compound & space group & theory & result \\
\hline
Sb$_2$As$_2$Te$_3$ & Pm & rev-vdW-DF2 & cell volume (14 atoms) 407.3 Å³ \\
BaPtPuO$_6$ & P-31c & DFT-r2SCAN & cell volume 293.6 Å³; number of formula units Z 2 \\